Simulation summary

[r2SCAN+rVV10] Cs4Cu3O4 (space group I-4, No. 82): net magnetization = 0.00 Bohr magnetons per atom
[PBE] SrCaTe2 (space group Pnma, No. 62): net magnetization = 0.00 Bohr magnetons per atom
[r2SCAN+rVV10] SiOF2 (space group Cmcm, No. 63): net magnetization = 0.00 Bohr magnetons per atom
[r2SCAN] LiTlTeO3 (space group R3m, No. 160): net magnetization = 0.00 Bohr magnetons per atom
[r2SCAN+D4] Au3AsSe (space group R3m): net magnetization = 0.00 Bohr magnetons per atom
[r2SCAN+U] CdFeF6 (space group C2): net magnetization = 0.50 Bohr magnetons per atom
[r2SCAN+rVV10] CuTaTe5 (space group I-4, No. 82): net magnetization = 0.00 Bohr magnetons per atom
[PBE] Nb2Ni3Ga (space group P63/mmc, No. 194): net magnetization = 0.00 Bohr magnetons per atom
[r2SCAN+D4] Si3H(NH2)NCl7 (space group P1, No. 1): net magnetization = 0.00 Bohr magnetons per atom
[r2SCAN+rVV10] B4O5S (space group P21/m, No. 11): net magnetization = 0.00 Bohr magnetons per atom
[r2SCAN] ErB2C2 (space group P4/mbm) (remark: 4f moments left out): net magnetization = 0.00 Bohr magnetons per atom
[r2SCAN+rVV10] Ba2Bi2O2Se3 (space group C2/m): net magnetization = 0.00 Bohr magnetons per atom
[r2SCAN] MgZnSe2 (space group Pmc21): net magnetization = 0.00 Bohr magnetons per atom
[r2SCAN+rVV10] LuInO3 (space group R-3): net magnetization = 0.00 Bohr magnetons per atom
[r2SCAN+rVV10] VO2(ClO2) (space group Cc, No. 9): net magnetization = 0.00 Bohr magnetons per atom
[PBE] NaAlTe2 (space group I4/mcm, No. 140): net magnetization = 0.00 Bohr magnetons per atom
[r2SCAN+U] BaMn2O3 (space group Immm, No. 71): net magnetization = 0.00 Bohr magnetons per atom
[r2SCAN] Mn4InAlC2 (space group P-6m2): net magnetization = 1.22 Bohr magnetons per atom
[r2SCAN] CsCl-type CsH (space group Pm-3m, No. 221): net magnetization = 0.00 Bohr magnetons per atom
[r2SCAN+rVV10] beta-Fe2O(PO4) (space group I41/amd, No. 141): net magnetization = 0.00 Bohr magnetons per atom
[r2SCAN+rVV10] BaYCuS3 (space group Cmcm): net magnetization = 0.00 Bohr magnetons per atom
[r2SCAN] Rh4PbBi (space group F-43m, No. 216): net magnetization = 0.00 Bohr magnetons per atom
[r2SCAN+rVV10] BaPtS3 (space group P63/mmc): net magnetization = 0.00 Bohr magnetons per atom
[vdW-DF3-opt2] Ti2O3F2 (space group Cmmm, No. 65): net magnetization = 0.00 Bohr magnetons per atom
[PBE] Rb4MgHgTe4 (space group I222, No. 23): net magnetization = 0.00 Bohr magnetons per atom
[PBEsol] Nb3Tl (space group Pm-3n, No. 223): net magnetization = 0.00 Bohr magnetons per atom
[r2SCAN] RbBiTe2 (space group R-3m, No. 166): net magnetization = 0.00 Bohr magnetons per atom
[r2SCAN] Cu2BeSiSe4 (space group Pmn21, No. 31): net magnetization = 0.00 Bohr magnetons per atom
[r2SCAN] Sc5MgCoRu (space group Cm, No. 8): net magnetization = 0.01 Bohr magnetons per atom
[PBE] CaCu3Pt4O12 (space group Im-3, No. 204): net magnetization = 0.15 Bohr magnetons per atom
[r2SCAN+rVV10] LaAuSb (space group P63/mmc, No. 194): net magnetization = 0.00 Bohr magnetons per atom
[HSE06] monoclinic Cu2SiS3 (space group Cc): net magnetization = 0.00 Bohr magnetons per atom